First-principles data

r2SCAN+rVV10 predicts that CH6Cl6N3Sb (space group P2_1/c) has a mean Bader effective charge Q_B of Sb of 2.36 e, a mean Bader effective charge Q_B of C of 1.88 e, a mean Bader effective charge Q_B of N of -1.29 e, a mean Bader effective charge Q_B of H of 0.47 e and a mean Bader effective charge Q_B of Cl of -0.54 e. r2SCAN+U gives Sr2La2CuMnO8 (space group Pmmm) a mean Bader effective charge Q_B of Sr of 1.58 e, a mean Bader effective charge Q_B of La of 2.11 e, a mean Bader effective charge Q_B of Cu of 1.29 e, a mean Bader effective charge Q_B of Mn of 1.86 e and a mean Bader effective charge Q_B of O of -1.32 e. r²SCAN predicts that VRhPtZn (space group P4mm) has a mean Bader effective charge Q_B of V of 1.24 e, a mean Bader effective charge Q_B of Rh of -0.81 e, a mean Bader effective charge Q_B of Pt of -0.90 e and a mean Bader effective charge Q_B of Zn of 0.47 e. r2SCAN+rVV10 gives C16H24B2P2 (space group P-1) a mean Bader effective charge Q_B of C of -0.26 e, a mean Bader effective charge Q_B of H of -0.11 e, a mean Bader effective charge Q_B of B of 1.72 e and a mean Bader effective charge Q_B of P of 1.66 e.